DFT results

Sr2Cu6P3 in P-62m, no. 189 by r2SCAN -> interband part of Im ε(ω) at a photon energy of 3 eV 12, interband part of Im ε(ω) at a photon energy of 5 eV 6.2
LaAgZnAl2 in I-4m2 by r2SCAN -> interband part of Im ε(ω) at a photon energy of 3 eV 10, interband part of Im ε(ω) at a photon energy of 5 eV 8.2
Fe7Ir in Im-3m, no. 229 by r2SCAN -> interband part of Im ε(ω) at a photon energy of 3 eV 14, interband part of Im ε(ω) at a photon energy of 5 eV 6.3
Ba2Pd7Al12 in P-6 by r2SCAN -> interband part of Im ε(ω) at a photon energy of 0.5 eV 72, interband part of Im ε(ω) at a photon energy of 0.75 eV 43, interband part of Im ε(ω) at a photon energy of 1 eV 36, interband part of Im ε(ω) at a photon energy of 1.25 eV 27, interband part of Im ε(ω) at a photon energy of 1.5 eV 22, interband part of Im ε(ω) at a photon energy of 2 eV 17
LaAu4Al8Si in P4mm, no. 99 by r2SCAN -> interband part of Im ε(ω) at a photon energy of 3 eV 15, interband part of Im ε(ω) at a photon energy of 5 eV 7.1
Sr3In2Ga4 in C2/m by r2SCAN -> interband part of Im ε(ω) at a photon energy of 0.5 eV 23, interband part of Im ε(ω) at a photon energy of 0.75 eV 21, interband part of Im ε(ω) at a photon energy of 1 eV 15, interband part of Im ε(ω) at a photon energy of 1.25 eV 9.6, interband part of Im ε(ω) at a photon energy of 1.5 eV 17, interband part of Im ε(ω) at a photon energy of 2 eV 15
V7Al in Cmmm, no. 65 by r2SCAN -> interband part of Im ε(ω) at a photon energy of 3 eV 25, interband part of Im ε(ω) at a photon energy of 5 eV 8.0
Ti4CuAu3 in P4mm, no. 99 by r2SCAN -> interband part of Im ε(ω) at a photon energy of 3 eV 18, interband part of Im ε(ω) at a photon energy of 5 eV 11
MgPd3In2 in P-3m1, no. 164 by r2SCAN -> interband part of Im ε(ω) at a photon energy of 3 eV 8.7, interband part of Im ε(ω) at a photon energy of 5 eV 6.0
ZrW6Mo5 in Immm by r2SCAN -> interband part of Im ε(ω) at a photon energy of 3 eV 22, interband part of Im ε(ω) at a photon energy of 5 eV 22
YMgRh2Si2 in P-3m1 by r2SCAN -> interband part of Im ε(ω) at a photon energy of 3 eV 8.8, interband part of Im ε(ω) at a photon energy of 5 eV 6.8
Au8Zn2Sb in C2/m, no. 12 by r2SCAN -> interband part of Im ε(ω) at a photon energy of 0.5 eV 131, interband part of Im ε(ω) at a photon energy of 0.75 eV 77, interband part of Im ε(ω) at a photon energy of 1 eV 51, interband part of Im ε(ω) at a photon energy of 1.25 eV 41, interband part of Im ε(ω) at a photon energy of 1.5 eV 29, interband part of Im ε(ω) at a photon energy of 2 eV 18
ZrTa2W in P4/mmm, no. 123 by r2SCAN -> interband part of Im ε(ω) at a photon energy of 3 eV 18, interband part of Im ε(ω) at a photon energy of 5 eV 19
PaReAl2 in P2_1/m, no. 11 by r2SCAN -> interband part of Im ε(ω) at a photon energy of 3 eV 20, interband part of Im ε(ω) at a photon energy of 5 eV 9.8
AgAuZn3 in Pnma, no. 62 by r2SCAN -> interband part of Im ε(ω) at a photon energy of 0.5 eV 115, interband part of Im ε(ω) at a photon energy of 0.75 eV 74, interband part of Im ε(ω) at a photon energy of 1 eV 51, interband part of Im ε(ω) at a photon energy of 1.25 eV 36, interband part of Im ε(ω) at a photon energy of 1.5 eV 27, interband part of Im ε(ω) at a photon energy of 2 eV 16
Sr2C2I in P-1, no. 2 by r2SCAN+rVV10 -> interband part of Im ε(ω) at a photon energy of 3 eV 1.5, interband part of Im ε(ω) at a photon energy of 5 eV 1.5